With r2SCAN+rVV10 with HSE06 band edges, we obtain for an orthorhombic BiNbO4(010)/orthorhombic Ge2ON2(110) junction a VBO (BiNbO4 − Ge2ON2) of 0.10 eV.
Calculations on Sr2NiSn2 [C2/m, No. 12] with r2SCAN meta-GGA yield an electron occupation of the 3d subshell per nickel atom of 9.0, a band center ε_3d − E_F of occupied Ni states of -1.47 eV, an electron occupation of the 5s subshell per tin atom of 1.6, a band center ε_5s − E_F of occupied Sn states of -7.15 eV, an electron occupation of the 5p subshell per tin atom of 3.5 and a band center ε_5p − E_F of occupied Sn states of -1.89 eV.
With r2SCAN+rVV10 shifted to the HSE06 gap, we obtain for Ce2NI3 [C2/m, No. 12] a static refractive index n(0) of 2.36, an electronic part of the relative permittivity (ε_el) of 5.57, a RI at 589 nm of 2.08, a long-wavelength birefringence of 0.283, a birefringence Δn at 589 nm of 0.321 and a direct optical absorption onset E_onset at 1 μm⁻¹ of 1.60 eV.
Calculations on HfRhIrSn [F-43m, No. 216] with r2SCAN meta-GGA yield a free-carrier plasma energy without interband screening of 2.23 eV, an unscreened plasma energy (minimum over polarisation directions) of 2.02 eV, an energy of the lowest-lying plasmon of 14.35 eV, an α_s (opaque sample) of 52 %, a fraction of daylight transmitted by a 10-nm-thick film of 32 % and a mean interband ε″ (800–2500 nm) of 33.
With r2SCAN+rVV10, we obtain for GeI2O6F2 [P21, No. 4] an electron occupation of the 4s subshell per germanium atom of 0.6, an occupied Ge 4s band center relative to the valence band maximum of -8.13 eV, an electron occupation of the 4p subshell per germanium atom of 0.9, an occupied Ge 4p band center relative to the valence band maximum of -5.15 eV, an electron occupation of the 5p subshell per iodine atom of 2.2 and an occupied I 5p band center relative to the valence band maximum of -4.84 eV.
With HSE06 hybrid DFT, we obtain for C10H5ClO3 [P-1] a theoretical band gap of 3.86 eV.
Calculations on the (107) surface of Fe3Ni4 [I4/mmm] with r2SCAN meta-GGA yield a specific surface energy of 2.22 J m-2.
With r2SCAN+rVV10, we obtain for ScAlSe3 [Cmc21, No. 36] (non-spin-polarized) an average volume per atom of 24.9 A^3/atom.
Calculations on Ba3Cr2ZrO9 [C2, No. 5] with r2SCAN+U yield a ΔE_f of -2.93 eV/atom.
With r2SCAN+rVV10, we obtain for the (100) facet of C5H5CoN5O3 [P-1, No. 2] (terminated by half a plane of H over half a plane of N, C, H, C, half a plane of C, H, C, N, O, C, half a plane of N, half a plane of H and N, from the bulk band edges) a surface ionization potential (IP) of 5.23 eV.
With r2SCAN meta-GGA, we obtain for BaZn2InSn [P4/nmm, No. 129] a density of states at the Fermi level of 0.34 per eV per atom.
Calculations on Ba incorporated on the Cs sublattice in Cs2LiAl3F12 [R-3m, No. 166] with r2SCAN with HSE06 band edges yield a no. of unpaired e⁻ (charge +1) of 0.00 and a no. of unpaired e⁻ (charge 0) of 1.
Calculations on Sr2Pd4As3Sb [P-4m2, No. 115] with DFT (PBEsol) yield a frequency of the lowest Γ-point optical mode (negative values denote imaginary frequencies) of 29.13 cm⁻¹.
Calculations on MnFeNb4O12 [P21, No. 4] with r2SCAN+U shifted to the HSE06 gap yield a theoretical blueshift of the absorption onset from the bandgap of 0.06 eV, a direct optical absorption onset E_onset at 10 μm⁻¹ of 3.37 eV, an optical absorption coefficient for vertical transitions at a wavelength of 589 nm of 0.00 per μm and an ideal solar cell efficiency for a 0.5 μm thick absorber with direct absorption only of 7.7 %.
Calculations on Sc2HfCu4Ge4 [Immm] with r2SCAN meta-GGA yield a Hf NQCC (absolute value) of 532 MHz, a highest-frequency Hf NQR line of 112 MHz, an electric field gradient (EFG) V_zz at copper nuclei of -1.76 ×10²¹ V/m², a quadrupole asymmetry parameter for copper of 0.11, a Cu NQCC (absolute value) of 9.37 MHz and a highest-frequency Cu NQR line of 4.70 MHz.
Calculations on scheelite-type ZrGeO4 (+1.5% biaxial strain parallel to (001), zero out-of-plane strain) with PET-MAD-S 1.6 (machine-learned potential) yield a frequency of the lowest Γ-point optical mode (negative values denote imaginary frequencies) of 163.5 cm⁻¹.
Calculations on ZnCoP2O7 [C2] with HSE06 hybrid DFT yield a magnitude of the largest Co magnetic moment within atomic spheres of 2.64 μB.
With r2SCAN+U, we obtain for FeNpTiO6 [P42nm, No. 102] an E_hull of 75 meV atom⁻¹, a mass per unit volume of 6.81 g/cc and an E_form (SOC) of -2.860 eV/atom.
With r2SCAN+rVV10, we obtain for BaAg2SiSe3S [P1, No. 1] a C44 of 17.1 GPa, a C55 of 16.8 GPa, a C66 of 20.5 GPa, a C14 of -5.1 GPa, a C15 of 7.6 GPa and a C16 of -8.4 GPa.
With r2SCAN+rVV10 with HSE06 band edges, we obtain for Cl vacancy in C7H6Cl2N4 [P21/c] (site 4e at 0.21 0.54 0.84, in equilibrium with the phases into which the crystal would decompose) a formation energy in the +1 charge state with the Fermi level at the valence band maximum of 0.70 eV, a formation energy in the 0 charge state with the Fermi level at the valence band maximum of 1.55 eV and a formation energy in the -1 charge state with the Fermi level at the valence band maximum of 5.17 eV.
With r2SCAN meta-GGA, we obtain for NiRuSe4 [P21/c, No. 14] a critical temperature for antiferromagnetic order of 178 K, a magnetic transition temperature from mean-field theory (MFT) of 239 K, a Θ_CW of -149 K, a spin-wave bandwidth of 83 meV, a maximum magnon velocity of 35 km/s and a minimum magnon velocity v_min of 23 km/s.
With r2SCAN+rVV10, we obtain for EuSb2F12 [C2, No. 5] a free-carrier plasma frequency of 0.55 eV, a r.m.s. Fermi speed of 1.05 ×10⁵ m/s, a product of resistivity and mean free path of 317 ×10⁻¹⁶ Ω m², a minimum plasma frequency of 0.54 eV, a maximum Drude plasma frequency of 0.57 eV and a resistivity scaling figure of merit ρλ for the best axis of 311 ×10⁻¹⁶ Ω m².
Calculations on Sc3S4 [C2/m] with r2SCAN meta-GGA yield a C46 of -5.9 GPa.
With r2SCAN with HSE06 band edges, we obtain for the Si self-interstitial in Al4SiO8 [C2/m, No. 12] a no. of unpaired e⁻ (charge +4) of 0.00, a no. of unpaired e⁻ (charge +2) of 0.00, a no. of unpaired e⁻ (charge 0) of 0.00, a no. of unpaired e⁻ (charge -1) of 1 and a no. of unpaired e⁻ (charge -2) of 0.00.